First-principles data

PbSnBr4 (space group C2/m); rev-vdW-DF2; volume of the conventional unit cell (12 atoms) 418.8 Å³
trigonal Sb2TeSe (space group P3m1, no. 156); rVV10; volume of the conventional unit cell 377.1 Å³; number of formula units Z 3
orthorhombic PbKBr3 (space group Cmcm, no. 63); r²SCAN; volume of the conventional unit cell (Z = 4) 700.2 Å³
trigonal Hg5Be3S6Se2 (space group P3m1, no. 156); r²SCAN+rVV10+SOC; volume of the conventional unit cell 345.4 Å³; number of formula units Z 1
Na2PbTiO4 (space group Cm); r²SCAN; volume of the conventional unit cell (16 atoms) 248.5 Å³; volume per atom 15.53 Å³
orthorhombic Sn2Pb2HgTe5 (space group Imm2, no. 44); HSE12; volume of the conventional unit cell 650.1 Å³; number of atoms in the cell 20
trigonal CeAgLiBr6 (space group P-31c, no. 163); r²SCAN+rVV10; volume of the conventional unit cell (18 atoms) 516.2 Å³; volume per atom 28.68 Å³
monoclinic CoAs2; r²SCAN; volume of the conventional unit cell (12 atoms) 184.0 Å³
tetragonal Cu4NbHf3 (space group P4/mmm, no. 123); MACE-MPA-0 (machine-learned potential); volume of the conventional unit cell 131.4 Å³; number of formula units Z 1
cubic TiO2 (space group Fd-3m, no. 227); rigid-ion Morse (force field); volume of the conventional unit cell 558.6 Å³; number of atoms in the cell 24
monoclinic LiAsSe2 (space group Cc, no. 9); PET-OMat-S (machine-learned potential); volume of the conventional unit cell 363.5 Å³; number of atoms in the cell 16
orthorhombic CuPd14Ni (space group Amm2, no. 38); r²SCAN; volume of the conventional unit cell (Z = 2) 467.2 Å³; volume per atom 14.60 Å³
monoclinic Lu5ScN6 (space group C2/m, no. 12); r²SCAN; volume of the conventional unit cell 311.3 Å³; number of atoms in the cell 24; volume per atom 12.97 Å³
hexagonal Ru6FeP4 (space group P-6m2, no. 187); r²SCAN; volume of the conventional unit cell (Z = 1) 147.4 Å³
monoclinic NaO2I (space group C2/c, no. 15); MACE-MPA-0 (machine-learned potential); volume of the conventional unit cell 294.0 Å³; number of atoms in the cell 16
rhombohedral CuRbCs4Sb2 (space group R-3m, no. 166); GGA-PBEsol; volume of the conventional unit cell (hexagonal axes, Z = 3) 1009 Å³; volume per atom 42.04 Å³